Q: What does r²SCAN+rVV10 give for R-3m B(10-11) on Pnma Ca2Ge(100)?
A: The work of separation is 2.50 J/m², the shortest distance across is 2.24 Å and the interface dipole is 2.13 eV.

Task: estimate the r²SCAN + SOC result for Pb2O3 (P21/c) (remark: The undoped crystal's own electrons and holes change the coefficient by 10 μV/K or more up to 10¹⁸ per cm³ at 900 K, and the second set's often at heavier doping and lower temperature too. Those values hang on the gap, and on giving electrons and holes the same relaxation time. r2SCAN usually makes a gap too narrow. HSE06 gives these bands a gap of 1.97 eV).
Answer: undoped Seebeck coefficient (900 K) -392 μV/K

Task: estimate the hybrid DFT (HSE06) result for the I-42d CuAlTe2(001)/F-43m InP(100) heterointerface, coincidence cell 2 (remark: not checked against measurements).
Answer: valence offset (film less substrate) 0.85 eV and conduction offset (film less substrate) 1.57 eV

Q: What does LAK give for Y4HfGe3O14 (R-3m) (remark: doubtful: it includes the strain energy of another functional's geometry)?
A: The energy of formation is -3.2 eV per atom.

Task: estimate the DFT (r2SCAN) result for FrGa(SeO4)2 (C2/m).
Answer: electron density of states mass 0.55 m_e, effective density of conduction states at 300 K 1e+19 per cm³, distance to the next conduction band 1.33 eV, hole mass 4.1 m_e, hole density of states mass 6.5 m_e and effective density of valence states at 300 K 4.1e+20 per cm³

Task: estimate the DFT (r2SCAN) result for BeGaAsTe (I212121).
Answer: calculated least direct gap 1.78 eV

Task: estimate the PBEsol + SOC result for La3PbC (Pm-3m).
Answer: plasma energy 2.8 eV, root mean square Fermi speed 0.40 ×10⁶ m/s, coupling weighted logarithmic mean phonon energy 13 meV, coupling weighted root mean square phonon energy 20 meV, lambda times mean square phonon energy 300 meV² and phonon energy below which half of lambda lies 10 meV

Task: estimate the DFT (r2SCAN) result for V2CrMn (Fm-3m).
Answer: density 6.85 g/cm³

Q: What does HSE06 + SOC give for holes in TlIn3F10 (Pmma)?
A: The Seebeck coefficient at 900 K (doping 1e+18 per cm³) is 787 μV/K, the Seebeck coefficient at 900 K (doping 1e+19 per cm³) is 589 μV/K, the Seebeck coefficient at 900 K (doping 1e+20 per cm³) is 390 μV/K and the Seebeck coefficient at 900 K (doping 1e+21 per cm³) is 189 μV/K.

Q: What does r²SCAN+rVV10 give for Rb3Sc3TiS8 (R-3m)?
A: The field gradient Vzz (Rb) is -9.00 ×10²¹ V/m², the field gradient's asymmetry (Rb) is 0.44, the quadrupole coupling size (Rb) is 29.0 MHz, the highest NQR line (Rb) is 15.0 MHz, the field gradient Vzz (Sc) is -0.68 ×10²¹ V/m² and the field gradient's asymmetry (Sc) is 0.94.

Q: What does DFT (r2SCAN) give for La3BeSi3 (Imm2)?
A: The calculated band gap is 0.0 eV.

Task: estimate the DFT (r2SCAN) result for Ca3Ni2Zn2P4 (P-3m1).
Answer: colour CIELAB (L*) 60, colour CIELAB (a*) -3, colour CIELAB (b*) -2 and colour CIELAB (C*) 3